{"formula": "Ti2CN", "sg": "R-3m", "xc": "GGA-PBE", "unit-cell volume (hexagonal axes, 12 atoms) [Å³]": 118.7}
{"formula": "Y5SeP4", "sg": "R-3m", "xc": "HSE06 hybrid DFT", "unit cell volume (hexagonal axes, 30 atoms) [Å³]": 687.6}